Calculated properties

compound & symmetry & system & functional & result \\
\hline
cubic Ca$_{6}$ZrSe$_{8}$ & Fm-3m, no. 225 & -2.25% (001) biaxial strain & HSE06 hybrid DFT & density 4.043 g/cm³; mean distance to the nearest neighbour 2.805 Å; shortest distance from Ca to its first shell of neighbours 2.883 Å; longest distance from Ca to its first shell of neighbours 2.981 Å; strain normal to the (001) plane 0.930 % \\
Ti3Te2O12 & P312 & - & r2SCAN meta-GGA & density 5.05 g/cm³; energy above competing phases 75 meV/atom; cohesive energy 5.22 eV/atom \\